Crystal; Symmetry; Functional; Result
TiV6Fe2; No. 12; r2SCAN meta-GGA; "bare plasma frequency ωpl 3.60 eV; root-mean-square Fermi velocity 2.90 ×10⁵ m/s; electrical resistivity times electron MFP 12.0 ×10⁻¹⁶ Ω m²; minimum plasma frequency 2.87 eV; largest intraband plasma frequency 4.40 eV; product of bulk resistivity and mean free path (ρ0λ) along the optimal axis 8.15 ×10⁻¹⁶ Ω m²"
LaAgIn; No. 189; r2SCAN meta-GGA; "bare plasma frequency ωpl 2.67 eV; root-mean-square Fermi velocity 3.51 ×10⁵ m/s; electrical resistivity times electron MFP 25.5 ×10⁻¹⁶ Ω m²; minimum plasma frequency 2.21 eV; largest intraband plasma frequency 3.41 eV; product of bulk resistivity and mean free path (ρ0λ) along the optimal axis 15.6 ×10⁻¹⁶ Ω m²"
LiCe3Pa3S8; No. 166; r2SCAN meta-GGA; "bare plasma frequency ωpl 2.81 eV; root-mean-square Fermi velocity 4.63 ×10⁵ m/s; minimum plasma frequency 2.79 eV; largest intraband plasma frequency 2.86 eV"
Co3P2; No. 115; r2SCAN meta-GGA; "bare plasma frequency ωpl 2.87 eV; root-mean-square Fermi velocity 2.34 ×10⁵ m/s; electrical resistivity times electron MFP 15.1 ×10⁻¹⁶ Ω m²; minimum plasma frequency 2.65 eV; largest intraband plasma frequency 3.27 eV; product of bulk resistivity and mean free path (ρ0λ) along the optimal axis 13.6 ×10⁻¹⁶ Ω m²"
Y3Cu4Ga4; No. 71; r2SCAN meta-GGA; "bare plasma frequency ωpl 3.78 eV; root-mean-square Fermi velocity 3.66 ×10⁵ m/s; electrical resistivity times electron MFP 13.7 ×10⁻¹⁶ Ω m²; minimum plasma frequency 3.60 eV; largest intraband plasma frequency 4.01 eV; product of bulk resistivity and mean free path (ρ0λ) along the optimal axis 12.1 ×10⁻¹⁶ Ω m²"
Sr2Ag3Au; No. 69; r2SCAN meta-GGA; "bare plasma frequency ωpl 4.58 eV; root-mean-square Fermi velocity 7.97 ×10⁵ m/s; electrical resistivity times electron MFP 19.5 ×10⁻¹⁶ Ω m²; minimum plasma frequency 3.96 eV; largest intraband plasma frequency 4.94 eV; product of bulk resistivity and mean free path (ρ0λ) along the optimal axis 17.0 ×10⁻¹⁶ Ω m²"
V4FeRu; No. 123; r2SCAN meta-GGA; "bare plasma frequency ωpl 4.17 eV; root-mean-square Fermi velocity 3.40 ×10⁵ m/s; electrical resistivity times electron MFP 11.0 ×10⁻¹⁶ Ω m²; minimum plasma frequency 3.55 eV; largest intraband plasma frequency 4.44 eV; product of bulk resistivity and mean free path (ρ0λ) along the optimal axis 9.65 ×10⁻¹⁶ Ω m²"
Mo3Mn3B4; Amm2; r2SCAN meta-GGA; "bare plasma frequency ωpl 2.28 eV; root-mean-square Fermi velocity 2.58 ×10⁵ m/s; electrical resistivity times electron MFP 26.3 ×10⁻¹⁶ Ω m²; minimum plasma frequency 2.02 eV; largest intraband plasma frequency 2.43 eV; product of bulk resistivity and mean free path (ρ0λ) along the optimal axis 24.3 ×10⁻¹⁶ Ω m²"
Ba12P6N; No. 148; r²SCAN+rVV10; "bare plasma frequency ωpl 1.02 eV; root-mean-square Fermi velocity 1.94 ×10⁵ m/s; electrical resistivity times electron MFP 99.9 ×10⁻¹⁶ Ω m²; minimum plasma frequency 0.98 eV; largest intraband plasma frequency 1.09 eV; product of bulk resistivity and mean free path (ρ0λ) along the optimal axis 83.8 ×10⁻¹⁶ Ω m²"
AgGaAl2; P4/mmm; r2SCAN meta-GGA; "bare plasma frequency ωpl 9.51 eV; root-mean-square Fermi velocity 13.8 ×10⁵ m/s; electrical resistivity times electron MFP 7.93 ×10⁻¹⁶ Ω m²; minimum plasma frequency 8.15 eV; largest intraband plasma frequency 10.12 eV; product of bulk resistivity and mean free path (ρ0λ) along the optimal axis 7.14 ×10⁻¹⁶ Ω m²"
Sc6Rh2Ag; No. 71; r2SCAN meta-GGA; "bare plasma frequency ωpl 1.58 eV; root-mean-square Fermi velocity 1.38 ×10⁵ m/s; electrical resistivity times electron MFP 29.7 ×10⁻¹⁶ Ω m²; minimum plasma frequency 1.32 eV; largest intraband plasma frequency 1.76 eV; product of bulk resistivity and mean free path (ρ0λ) along the optimal axis 25.4 ×10⁻¹⁶ Ω m²"
La2CoPtC; No. 123; r2SCAN meta-GGA; "bare plasma frequency ωpl 3.70 eV; root-mean-square Fermi velocity 4.95 ×10⁵ m/s; electrical resistivity times electron MFP 18.9 ×10⁻¹⁶ Ω m²; minimum plasma frequency 3.40 eV; largest intraband plasma frequency 4.24 eV; product of bulk resistivity and mean free path (ρ0λ) along the optimal axis 15.2 ×10⁻¹⁶ Ω m²"
Ta2V3Si; No. 194; r2SCAN meta-GGA; "bare plasma frequency ωpl 3.44 eV; root-mean-square Fermi velocity 2.75 ×10⁵ m/s; electrical resistivity times electron MFP 12.5 ×10⁻¹⁶ Ω m²; minimum plasma frequency 3.11 eV; largest intraband plasma frequency 4.02 eV; product of bulk resistivity and mean free path (ρ0λ) along the optimal axis 9.38 ×10⁻¹⁶ Ω m²"
Zr2Ti3Co2; No. 12; r2SCAN meta-GGA; "bare plasma frequency ωpl 2.98 eV; root-mean-square Fermi velocity 2.36 ×10⁵ m/s; electrical resistivity times electron MFP 14.0 ×10⁻¹⁶ Ω m²; minimum plasma frequency 2.51 eV; largest intraband plasma frequency 3.26 eV; product of bulk resistivity and mean free path (ρ0λ) along the optimal axis 12.1 ×10⁻¹⁶ Ω m²"
ZnC; No. 194; r²SCAN+rVV10; "bare plasma frequency ωpl 6.09 eV; root-mean-square Fermi velocity 11.6 ×10⁵ m/s; electrical resistivity times electron MFP 16.1 ×10⁻¹⁶ Ω m²; minimum plasma frequency 1.11 eV; largest intraband plasma frequency 7.42 eV; product of bulk resistivity and mean free path (ρ0λ) along the optimal axis 10.9 ×10⁻¹⁶ Ω m²"
EuNi2Ga3; No. 63; r2SCAN meta-GGA; "bare plasma frequency ωpl 2.85 eV; root-mean-square Fermi velocity 2.93 ×10⁵ m/s; electrical resistivity times electron MFP 19.2 ×10⁻¹⁶ Ω m²; minimum plasma frequency 2.66 eV; largest intraband plasma frequency 3.05 eV; product of bulk resistivity and mean free path (ρ0λ) along the optimal axis 17.1 ×10⁻¹⁶ Ω m²"